Calculated properties

2H-CuO2Y in P6_3/mmc, No. 194
functional: optB86b-vdW
total magnetic moment: 0.00 μB/formula unit

Ca3O12Sc2Zr3 in Ia-3d, No. 230
functional: r²SCAN
total magnetic moment: 0.00 μB/formula unit

Mn2NiPd3 in C2/m, No. 12
functional: r²SCAN
remark: another spin order may be lower
total magnetic moment: 9.63 μB/formula unit

F3FeK2O4S in Pbcn, No. 60
functional: r²SCAN+U
total magnetic moment: 0.00 μB/formula unit